Calculated properties

| formula | space group | theory | result |
|---|---|---|---|
| Ba₂CuO₃ | Immm, No. 71 | LDA | average DOS within approximately ±0.2 eV of the Fermi level 0.118 states/eV per atom |
| CaPb₂ | Pnma, No. 62 | PET-MAD-S 1.6 (machine-learned potential) | compression modulus 35 GPa |
| KSmTe₂ | R3̄m, No. 166 | r²SCAN+rVV10 and r²SCAN | Fröhlich polaron constant α of conduction electrons 1.59; polaronic binding energy of a conduction electron 32 meV; polaron-renormalized electron effective mass 0.65 mₑ; Fröhlich coupling constant α for holes 1.53; hole polaron binding energy 31 meV; m_pol (holes) 0.65 mₑ |
| CuMoTeO₆ | P4̄2₁m, No. 113 | r²SCAN+rVV10 | ΔHf -1.44 eV per atom |